First-principles data

When AlCu (space group Pm-3m) is calculated with EAM (force field), the cell volume is 27.99 Å³ and the number of atoms in the cell is 2.
When BaMgIn3 (space group I-4m2) is calculated with r2SCAN, the unit cell volume (Z = 2) is 295.0 Å³.
When SrZn3In (space group I4mm) is calculated with PBEsol, the volume of the conventional unit cell is 214.5 Å³ and the number of atoms in the cell is 10.
We ran PET-OMAD-S (machine-learned potential) on Mg6As3P (space group R-3m) and found that its unit-cell volume (hexagonal axes) is 685.4 Å³ and its number of formula units Z is 3.
We ran PBE on CoCu (space group I4_1/amd) and found that its unit cell volume (8 atoms) is 91.29 Å³ and its volume per atom is 11.41 Å³.
When V2Ni (space group C2/m) is calculated with PBEsol, the cell volume V (Z = 2) is 71.59 Å³ and the volume per atom is 11.93 Å³.
We ran PET-OMat (a learned potential that was trained on PBE), at its own relaxed structure and not DFT's on Sb2O5 (space group C2/c) and found that its unit-cell volume is 338.0 Å³ and its number of formula units Z is 4.
We ran vdW-DF-C09 on InGaAsP (space group Cm) and found that its volume of the conventional unit cell is 393.6 Å³ and its number of atoms in the cell is 16.